Calculated properties

* Sr2BaIn (P4mm): PBEsol (remark: without LO-TO splitting) maximum zone-center phonon frequency (no LO-TO splitting) 102 cm^-1
* TlRuV6 (No. 200), double counting: fixed, bands: r2scan, kelvin: 600: r2SCAN+DMFT at 600 K with a fixed double counting magnetic-ion character at the poorer band edge in DMFT, set to 0 if gapless or if a wide band determines the gap 0.00 %
* PuAc2K3S6 (No. 12): HSE06 calculated min. direct gap 3.05 eV
* CoNa6Br6Cl2 (No. 166): HSE06 calculated min. direct gap 3.96 eV